Within DFT-PBEsol, Sr2AuP (Fm-3m, #225) is found to have a cell volume V (Z = 4) of 406.1 Å³ and a volume per atom of 25.38 Å³.
InB4PSb4 (I-4, #82) was studied in DFT-PBEsol, where its unit cell volume equals 375.4 Å³ and its number of formula units Z equals 2.
Within CHGNet 0.3.0 (machine-learned potential), KLaCrO3 (C2, #5) is found to have a volume of the unit cell of 186.7 Å³, a number of atoms in the cell of 12 and a volume per atom of 15.56 Å³.
Within DFT-r2SCAN, perovskite potassium magnesium hydride is found to have a volume of the conventional unit cell (Z = 1) of 63.60 Å³.
LiZnGe (P-6m2, #187) was studied in DFT-r2SCAN, where its unit-cell volume (Z = 3) equals 144.8 Å³.
In3AlN2As2 (R3m) was studied in DFT-HSE06, where its volume of the conventional unit cell (hexagonal axes) equals 482.5 Å³ and its number of atoms in the cell equals 24.
Ba6In2ON (Fm-3m, #225) was studied in DFT (LDA), where its volume of the conventional unit cell (40 atoms) equals 1263 Å³.
WMoO6 (P21/c, #14) was studied in r2SCAN+U, where its cell volume V equals 425.6 Å³ and its number of atoms in the cell equals 32.